Computed values

formula & space group & system & method & remark & result \\
\hline
C3H9N3O3 & P-1 & - & r²SCAN+rVV10 & - & m_e* (DOS) 7.0 m_e; N_C (300 K) 4.6e+20 per cm³; ΔE to next CB 0.01 eV; effective mass of holes 17 m_e; hole density-of-states effective mass 19 m_e; effective density of states in the valence band at 300 K 2e+21 per cm³ \\
Ac3CoO6 & Cmc21 & - & r²SCAN+U & - & ΔE_f -3.10 eV atom⁻¹ \\
Mn2FeSi & F-43m & - & GGA-PBEsol & - & ΔE_f -0.39 eV atom⁻¹ \\
Sn2GeAs4 & I-42m & - & r²SCAN+rVV10 & - & V/N 26.4 Å³/atom \\
TlMn(SeO4)2 & C2/m & - & r2SCAN meta-GGA & - & average net Bader charge per Tl atom 0.89 e; average net Bader charge per Mn atom 1.93 e; average net Bader charge per Se atom 2.96 e; average net Bader charge per O atom -1.09 e \\
P-43m Cu3TaSe4(100) with a Fm-3m CaO(100) overlayer & - & - & r²SCAN+rVV10 & - & shortest interfacial contact distance 1.85 Å \\
HfAuGe2 & P4/nmm & - & r2SCAN meta-GGA & - & Hf 5d PDOS at E_F (states/eV/Hf atom) 0.62; Au 5d PDOS at E_F (states/eV/Au atom) 0.13; Ge 4s PDOS at E_F (states/eV/Ge atom) 0.027; Ge 4p PDOS at E_F (states/eV/Ge atom) 0.26 \\
Hf2NbMo3 & R-3m & - & r²SCAN+SOC & doubtful: it includes the strain energy of another functional's geometry & ΔE_f -0.14 eV atom⁻¹ \\
Ba6SrNi2O9 & I4mm & - & r²SCAN+U & - & frequency of the lowest-lying optical mode 31 cm⁻¹ \\
VCoNi3Si7 & Amm2 & - & HSE06 hybrid DFT & - & DOS within ~0.4 eV of E_F 0.225 states/eV per atom \\
CaZrN2 & R-3m & at a temperature of 300 K & r2SCAN meta-GGA & - & κ_ph 13 W/m-K; κ_L (isotopically pure) 13 W/m-K; lattice contribution to the thermal conductivity with 100 nm grains 8.9 W/m-K; lattice heat diffusivity 5.1 mm²/s; heat capacity at constant volume (C_v) 2.48 MJ/(m³ K); heat-capacity-weighted anharmonic linewidth (% of frequency) 2.2 \\
ZrGe2O6 & Pbcn & - & r2SCAN meta-GGA & - & total magnetic moment per atom 0.00 μB per atom \\
Mn3As2 & Cmc21 & - & r2SCAN meta-GGA & - & average Bader volume of Mn 12.7 Å^3; average Bader volume of As 23.8 Å^3 \\
CuScW2O8 & P-1 & - & r²SCAN shifted to the HSE06 gap & - & refractive index in the long-wavelength limit 2.37; clamped-ion dielectric permittivity ε(∞) 5.60; n(589 nm) 2.62; optical anisotropy Δn in the long-wavelength limit 0.383; birefringence Δn at 589 nm 0.627; direct absorption edge (α = 1 μm⁻¹) 2.31 eV \\
Zr2NiAs & P21/m & - & r²SCAN+rVV10 & - & bulk modulus 155 GPa \\
NbRu2Cu & P4/mmm & - & GGA-PBEsol & - & lowest zone-center optical phonon frequency (negative if imaginary) 158.6 cm⁻¹; phonon-limited basal-plane resistivity at 300 K 15.63 uOhm cm; c-axis electron-phonon resistivity at 300 K 21.87 uOhm cm; electron-phonon interaction constant lambda 0.398; electronic mean free path at T = 300 K 5.136 nm \\